Simulation summary

Co₀.₂₅Cr₀.₇₅Si (P2₁3), random-alloy phase; r2SCAN; average magnitude of the local Cr spin moment (atomic spheres) 1.28 Bohr magnetons; average magnitude of the local Co spin moment (atomic spheres) 0.37 Bohr magnetons
Gd1.75La0.25Sn2O7 (Fd-3m), random alloy; r2SCAN; average magnitude of the local Gd spin moment (atomic spheres) 6.85 Bohr magnetons